First-principles data

[DFT-r2SCAN] Ca3W3N5 in P-1: energy above hull = 321 meV/atom, cohesive energy = 5.66 eV/atom, states at Fermi level = 0.20 per eV per atom, unenhanced Sommerfeld coefficient = 5.2 mJ/(mol K²), density = 7.50 g/cm³, formation energy with spin-orbit coupling = -0.727 eV/atom
[DFT-r2SCAN] TiMnGa2 in P4/mmm: energy above hull = 0.0 meV/atom, cohesive energy = 3.80 eV/atom, states at Fermi level = 0.52 per eV per atom, unenhanced Sommerfeld coefficient = 4.92 mJ/(mol K²), density = 6.75 g/cm³
[DFT-r2SCAN] Cu₄Ge₄Hf₂Sc in Immm, #71: energy above hull = 24 meV/atom, cohesive energy = 4.83 eV/atom, states at Fermi level = 0.30 per eV per atom, unenhanced Sommerfeld coefficient = 7.7 mJ/(mol K²), density = 9.20 g/cm³, formation energy with spin-orbit coupling = -0.479 eV/atom
[DFT-r2SCAN] Ca₂PdSn₈ in P4/mmm, #123: energy above hull = 87 meV/atom, cohesive energy = 3.43 eV/atom, states at Fermi level = 0.38 per eV per atom, unenhanced Sommerfeld coefficient = 9.9 mJ/(mol K²), density = 6.68 g/cm³, formation energy with spin-orbit coupling = -0.308 eV/atom
[r2SCAN+rVV10] AsBa₃Pd in P2₁/c, #14: energy above hull = 39 meV/atom, cohesive energy = 3.72 eV/atom, states at Fermi level = 0.39 per eV per atom, unenhanced Sommerfeld coefficient = 4.60 mJ/(mol K²), density = 5.45 g/cm³
[DFT-r2SCAN] Cu₈Sc₃Y in P3m1, #156: energy above hull = 30 meV/atom, cohesive energy = 4.16 eV/atom, states at Fermi level = 0.67 per eV per atom, unenhanced Sommerfeld coefficient = 19.0 mJ/(mol K²), density = 6.65 g/cm³
[DFT-r2SCAN] SnY₂Zn₅ in Cmcm, #63: energy above hull = 0.0 meV/atom, cohesive energy = 2.86 eV/atom, states at Fermi level = 0.34 per eV per atom, unenhanced Sommerfeld coefficient = 6.48 mJ/(mol K²), density = 6.67 g/cm³, formation energy with spin-orbit coupling = -0.502 eV/atom
[r2SCAN+rVV10] BaTe₄U in C2/m, #12: energy above hull = 0.0 meV/atom, cohesive energy = 4.30 eV/atom, states at Fermi level = 0.44 per eV per atom, unenhanced Sommerfeld coefficient = 6.18 mJ/(mol K²), density = 7.09 g/cm³, formation energy with spin-orbit coupling = -1.244 eV/atom
[DFT-r2SCAN] SrNiIrCu in R3m: energy above hull = 42 meV/atom, cohesive energy = 4.51 eV/atom, states at Fermi level = 0.43 per eV per atom, unenhanced Sommerfeld coefficient = 4.08 mJ/(mol K²), density = 8.56 g/cm³, formation energy with spin-orbit coupling = -0.144 eV/atom
[DFT-r2SCAN] Pd2Cu3Zn in C2/m: energy above hull = 68 meV/atom, cohesive energy = 3.77 eV/atom, states at Fermi level = 0.29 per eV per atom, unenhanced Sommerfeld coefficient = 4.08 mJ/(mol K²), density = 10.02 g/cm³
[DFT-r2SCAN] Al₂NbO₉Sr₃ in P3̄m1, #164: energy above hull = 36 meV/atom, cohesive energy = 6.12 eV/atom, states at Fermi level = 0.22 per eV per atom, unenhanced Sommerfeld coefficient = 7.7 mJ/(mol K²), density = 5.31 g/cm³
[DFT-r2SCAN] SrPdAg in Cmcm: energy above hull = 36 meV/atom, cohesive energy = 3.36 eV/atom, states at Fermi level = 0.32 per eV per atom, unenhanced Sommerfeld coefficient = 2.28 mJ/(mol K²), density = 7.21 g/cm³